First-principles data

Sr₂Au₃ZnGa₄ (space group P-4m2, #115); r2SCAN meta-GGA; energy above hull (E_hull) 6 meV per atom; cohesion energy 3.26 eV per atom; DOS(EF) 0.41 per eV per atom; unenhanced Sommerfeld coefficient γ 9.6 mJ/(mol K²); D_calc 8.76 g/cm^3; formation energy E_f calculated with spin–orbit coupling (SOC) -0.607 eV per atom